Formula & Symmetry & Theory & Remark & Result \\
\hline
LiRbCsSb & No. 11 & r2SCAN+D3(BJ)-ATM & - & cell volume V 322.9 Å³; number of formula units Z 2 \\
Ga₁₃P₂ & No. 166 & DFT-LDA & - & volume of the unit cell (hexagonal axes, Z = 3) 1008 Å³ \\
Al₂BeTe₄ & No. 82 & HSEsol & - & unit-cell volume 392.6 Å³; number of atoms in the cell 14 \\
NaEuTiO4 & Cmcm & r2SCAN meta-GGA & - & cell volume V 406.3 Å³; number of formula units Z 4 \\
MoCo2B4 & Immm & DFT-LDA & - & cell volume V (14 atoms) 110.7 Å³ \\
La₂SrTe₄ & No. 122 & r2SCAN+rVV10 & - & conventional cell volume 925.4 Å³; number of formula units Z 4 \\
monoclinic NaOH & P21/m & r2SCAN meta-GGA & doubtful & cell volume (6 atoms) 62.68 Å³; volume per atom 10.45 Å³ \\
TiCrSi₃C₅ & No. 156 & r2SCAN+rVV10 & - & unit-cell volume (10 atoms) 110.5 Å³ \\